r2SCAN gives Fe1 Rh4 Ti5 (P4/mmm) an unscreened Drude plasma frequency ħω_p of 3.89 eV, a lowest unscreened intraband plasma energy over electric-field directions of 3.83 eV, a lowest plasmon energy of 10.95 eV, a solar absorptance at zero transmittance of 42 %, a daylight transmittance of a 10 nm film of 26 % and a hyperbolic bandwidth of 0.00 eV.
r²SCAN+rVV10 predicts that Sn0.66Hf0.18In0.16Ox glass (remark: a learned potential made the glass) has a gravimetric density of 7.185 g cm⁻³, a Young's modulus of 128.612 GPa, an average cation coordination number of 6.067, an average bond length d_avg of 2.095 Å and a formation energy per atom of -2.107 eV atom⁻¹.
r2SCAN gives Mg6ZnAl (P-6m2) a Drude plasma energy ħΩ_p of 5.78 eV, a Fermi velocity vF (rms) of 8.71 ×10⁵ m/s, a ρλ of 13.8 ×10⁻¹⁶ Ω m², a minimum plasma frequency of 5.30 eV, a largest principal value of ωp of 6.01 eV and a ρλ along the most favorable axis of 13.0 ×10⁻¹⁶ Ω m².
r2SCAN predicts that Ca2Cu4GaGe3 (P-4m2) has an average QTAIM charge of Ca of 1.40 e, an average QTAIM charge of Cu of -0.32 e, an average QTAIM charge of Ga of 0.02 e and an average QTAIM charge of Ge of -0.52 e.
r²SCAN+U gives Ba1 Ca1 Mn2 O5 (P4/mmm) an elastic constant C11 of 306 GPa, an elastic constant C12 of 144 GPa, an elastic constant C13 of 57.2 GPa, an elastic constant C33 of 186 GPa, an elastic constant C44 of 68.7 GPa and an elastic constant C66 of 145 GPa.
PBEsol gives Co4 Cu1 V5 (P4/mmm) an E_f of -0.1 eV atom⁻¹.
As measured, ScC (Fm-3m) has a density of 3.59 g/cm³. r2SCAN predicts that ScC (Pnma) has a volumetric mass density of 3.81 g cm⁻³, a decomposition energy (negative if stable) of 8 meV per atom, a cohesive energy Ec of 6.41 eV atom⁻¹ and a density of states at the Fermi level of 0.27 per eV per atom.
r²SCAN + SOC gives Ca2 Na3 Se6 Ta1 (C2/m) a magnitude of the valence-band spin splitting of 0.00 meV, a linear-in-k valence-band spin-splitting parameter of 0.00 eV Å, a conduction-band spin splitting of 0.00 meV and a coefficient α of the linear-in-k spin splitting in the conduction band of 0.00 eV Å.
r2SCAN gives Mn1 Nb3 Ru4 (Pmmm) an average Bader volume of Nb of 12.9 Å^3, an average Bader volume of Mn of 11.2 Å^3 and an average Bader volume of Ru of 18.2 Å^3.
r2SCAN predicts that Ba1 F1 S2 Sb1 (P4/nmm) has a shortest Sb–S bond length of 2.37 Å and a shortest Ba–F bond length of 2.62 Å.
r2SCAN gives a (110)-oriented surface of Co1 Fe2 Pd3 (P4/mmm) (7.5-Å-thick slab) a γ_surf of 1.9 J/m2.
r2SCAN predicts that Mo1 Ni2 Pt6 (C2/m) has an EFG tensor eigenvalue Vzz for Mo of 2.35 ×10²¹ V/m², an absolute value of the nuclear quadrupole coupling constant of molybdenum of 1.25 MHz, a highest Mo NQR frequency of 0.370 MHz, an EFG tensor eigenvalue Vzz for Ni of -2.75 ×10²¹ V/m² and a (Vxx − Vyy)/Vzz at the Ni site of 0.18.
r2SCAN predicts that a (110)-oriented surface of In2 Si1 Te1 (I-42d) has a γ_surf of 0.5 J/m2.
r2SCAN predicts that Li1 Mg2 N4 Tc1 (Pmn2_1) has a valence-band separation Ev1 − Ev2 of 0.00 eV.
SevenNet-0 (machine-learned potential) gives CoCu4In (F-43m) (+0.8% biaxial strain in the (001) plane) an atomic volume of 14 Å3/atom.
PBEsol predicts that Cd1 Cl6 In1 Rb1 (P312) has a frequency of the lowest Γ-point optical mode (negative values denote imaginary frequencies) of 46.10 cm-1, an average high-frequency dielectric constant of 2.831, a n_avg (long-wavelength limit, mean over directions) of 1.683 and an optical birefringence (extraordinary minus ordinary) of -0.125.
r2SCAN gives lead aluminate (Ama2) (300 K) a median MFP of heat-carrying phonons of 2.7 nm, a median heat-carrier speed of 2.2 km s⁻¹ and a median phonon lifetime (heat-carrying modes) of 1.2 ps.
r²SCAN+U predicts that KCoMn2O6 (C2/m) (remark: the magnetic order is undecided) has a net spin moment of 0.6 μB/atom.
PET-MAD-S 1.6+D3(BJ) (machine-learned potential) predicts that S3 Se3 Ti1 Zr2 (R3) has a Voigt–Reuss–Hill shear modulus of 23.68 GPa, an E_Hill of 58.46 GPa, a c11 of 128.4 GPa, a c12 of 27.66 GPa, a c13 of 9.49 GPa and a c33 of 39.18 GPa.
HSE06 gives O3 Ti1 V1 (R3c) a computed E_gap of 1.2 eV.
r2SCAN predicts that Pd1 Tm1 Zn1 (P-62m) (remark: metallic, and in good metals electrons carry most of the heat) has an electronic part of the thermal conductivity at room temperature derived from the electrical resistivity via the W–F law of 14 W m⁻¹ K⁻¹, a bulk/shear modulus ratio of 3.89, a P-wave velocity VP of 3.70 km s⁻¹, a S-wave velocity VS of 1.62 km s⁻¹, a mean sound velocity vm of 1.83 km s⁻¹, a Debye temp. of 205 K and a minimum lattice thermal conductivity of 0.55 W m⁻¹ K⁻¹.
r2SCAN predicts that Hf3PtAl3Ge2 (P-62m) has an EFG tensor eigenvalue Vzz for Hf of -7.67 ×10²¹ V/m², an absolute value of the nuclear quadrupole coupling constant of hafnium of 625 MHz, a highest Hf NQR frequency of 129 MHz, an EFG tensor eigenvalue Vzz for Al of -1.71 ×10²¹ V/m² and a (Vxx − Vyy)/Vzz at the Al site of 0.02.
HSE06 gives a (10-10)-oriented surface of Ag1 La3 S7 Si1 (P6_3) (S-terminated, with S and La beneath, from the bulk band edges) a CBM depth below vacuum of 3.5 eV.
HSE06 gives a tin divacancy (V_Sn–V_Sn) in romarchite (tin(II) oxide) (remark: v_Sn–v_Sn(-4) may not be converged) an Eb (isolated defects minus complex) for Fermi level at the conduction band minimum of -0.45 eV.